Computed values

Compound & Space group & Method & Result \\
\hline
Na$_2$CaLuF$_8$ & I-4m2, no. 119 & HSE06 hybrid DFT & calculated gap of one spin 9.53 eV \\
Li$_8$NbO$_6$ & P-1, no. 2 & r2SCAN meta-GGA & elastic constant (C11) 196 GPa; elastic constant (C12) 66.8 GPa; elastic constant (C13) 54.6 GPa; elastic constant (C22) 182 GPa; elastic constant (C23) 65.7 GPa; elastic constant (C33) 195 GPa \\